First-principles data

| Formula | System | Theory | Bilayer binding energy [J/m2] |
|---|---|---|---|
| PbAt2 | atomically thin sheet, bilayer, parallel stacking, At above subsurface At | rev-vdW-DF2 | 0.201 |